Computed values

Ti3V2Ge3 [P63/mcm], (0001) surface; r²SCAN; NH3 adsorption energy ΔE_ads in the molecular state from r2SCAN: -1.12 eV